Computed values

MnPd2As (manganese palladium arsenide) (Fm-3m) was studied in r²SCAN (remark: elastically unstable), where its elastic constant C11 equals 137 GPa, its elastic constant C12 equals 141 GPa and its elastic constant C44 equals 41.9 GPa.
Within r²SCAN, intermetallic Mg6Sn5Bi (Immm) is found to have an elastic constant C44 of 4.9 GPa, an elastic constant C55 of 11.0 GPa and an elastic constant C66 of 13.6 GPa.
YTaCo2Sb2 (Pmn21) was studied in r²SCAN, where its elastic constant C44 equals 57.0 GPa, its elastic constant C55 equals 68.1 GPa and its elastic constant C66 equals 98.4 GPa.
intermetallic Ca3Pd7Ag2 (R-3m) was studied in r²SCAN, where its elastic constant C11 equals 164 GPa, its elastic constant C12 equals 81.0 GPa, its elastic constant C13 equals 69.4 GPa, its elastic constant C33 equals 188 GPa, its elastic constant C44 equals 30.4 GPa and its elastic constant C14 equals 9.0 GPa.
Within r2SCAN+rVV10, intermetallic SrPdPtBi2 (P2_1/m) is found to have an elastic constant C11 of 105 GPa, an elastic constant C12 of 65.2 GPa, an elastic constant C13 of 72.0 GPa, an elastic constant C22 of 101 GPa, an elastic constant C23 of 67.5 GPa and an elastic constant C33 of 101 GPa.
intermetallic Sc4Ir3Zn (I4/mmm) was studied in r²SCAN, where its elastic constant C11 equals 245 GPa, its elastic constant C12 equals 97.1 GPa, its elastic constant C13 equals 117 GPa, its elastic constant C33 equals 207 GPa, its elastic constant C44 equals 77.2 GPa and its elastic constant C66 equals 51.0 GPa.
AgCuAl2Te4 (silver copper aluminum telluride) (I-4) was studied in r2SCAN+rVV10 and r2SCAN, where its elastic constant C16 equals 0.1 GPa.
Within r²SCAN, Y2Ge2Bi (P4/mbm) is found to have an elastic constant C11 of 87.6 GPa, an elastic constant C12 of 80.8 GPa, an elastic constant C13 of 48.3 GPa, an elastic constant C33 of 131 GPa, an elastic constant C44 of 22.6 GPa and an elastic constant C66 of 12.4 GPa.
CrTi3P6O24 (R3) was studied in r²SCAN, where its elastic constant C11 equals 130 GPa, its elastic constant C12 equals 7.7 GPa, its elastic constant C13 equals 40.1 GPa, its elastic constant C33 equals 69.0 GPa, its elastic constant C44 equals 40.5 GPa and its elastic constant C14 equals -7.2 GPa.
Within r²SCAN, FeSi4As4 (P1) is found to have an elastic constant C45 of 9.4 GPa, an elastic constant C46 of -6.6 GPa and an elastic constant C56 of 0.8 GPa.
Within r²SCAN, Sr2BN2I (P2_1/m) is found to have an elastic constant C11 of 54.7 GPa, an elastic constant C12 of 32.1 GPa, an elastic constant C13 of 25.5 GPa, an elastic constant C22 of 76.0 GPa, an elastic constant C23 of 21.2 GPa and an elastic constant C33 of 52.6 GPa.
intermetallic SrYRh2Zn (Imm2) was studied in r²SCAN, where its elastic constant C44 equals 21.2 GPa, its elastic constant C55 equals 27.8 GPa and its elastic constant C66 equals 43.1 GPa.
Within r²SCAN, Pd8Au3 (C2/m) is found to have an elastic constant C46 of 2.3 GPa.
Within r²SCAN, Y4Ni2InSi4 (yttrium nickel indium silicide) (C2/m) is found to have an elastic constant C46 of 8.1 GPa.
Within r²SCAN, intermetallic Hf4RhPd3 (Pm) is found to have an elastic constant C46 of 0.5 GPa.
Within r2SCAN+rVV10, Bi3GaSe6 (bismuth gallium selenide) (Cmc2_1) is found to have an elastic constant C44 of 14.6 GPa, an elastic constant C55 of 16.8 GPa and an elastic constant C66 of 12.9 GPa.
Within r²SCAN, ScAg3Al2 (P63/mmc) is found to have an elastic constant C11 of 174 GPa, an elastic constant C12 of 80.9 GPa, an elastic constant C13 of 59.9 GPa, an elastic constant C33 of 139 GPa and an elastic constant C44 of 29.2 GPa.
Within r²SCAN, intermetallic Sr3Ni2In3 (C2/m) is found to have an elastic constant C11 of 66.3 GPa, an elastic constant C12 of 42.0 GPa, an elastic constant C13 of 10.0 GPa, an elastic constant C22 of 67.4 GPa, an elastic constant C23 of 27.4 GPa and an elastic constant C33 of 67.2 GPa.
intermetallic Ba4Zn2In (R-3m) was studied in r²SCAN, where its elastic constant C11 equals 29.7 GPa, its elastic constant C12 equals 12.5 GPa, its elastic constant C13 equals 7.0 GPa, its elastic constant C33 equals 32.5 GPa, its elastic constant C44 equals 10.3 GPa and its elastic constant C14 equals -0.4 GPa.
intermetallic YMgPd2 (Fm-3m) was studied in r²SCAN, where its elastic constant C11 equals 130 GPa, its elastic constant C12 equals 78.8 GPa and its elastic constant C44 equals 25.0 GPa.
Mg2B2O5 (dimagnesium diborate) (P-1) was studied in r²SCAN, where its elastic constant C11 equals 182 GPa, its elastic constant C12 equals 67.3 GPa, its elastic constant C13 equals 72.6 GPa, its elastic constant C22 equals 304 GPa, its elastic constant C23 equals 94.9 GPa and its elastic constant C33 equals 277 GPa.
intermetallic PdInGa (Pnma) was studied in r²SCAN, where its elastic constant C11 equals 128 GPa, its elastic constant C12 equals 108 GPa, its elastic constant C13 equals 68.0 GPa, its elastic constant C22 equals 134 GPa, its elastic constant C23 equals 82.0 GPa and its elastic constant C33 equals 161 GPa.
Within r²SCAN, Ba2Sn3O8 (barium tin oxide) (C2/m) is found to have an elastic constant C46 of -2.7 GPa.
FeSi2O6 (C2/c) was studied in r2SCAN+U+rVV10, where its elastic constant C44 equals 8.9 GPa, its elastic constant C55 equals 28.7 GPa, its elastic constant C66 equals 71.5 GPa, its elastic constant C15 equals -8.2 GPa, its elastic constant C25 equals -3.3 GPa and its elastic constant C35 equals -4.4 GPa.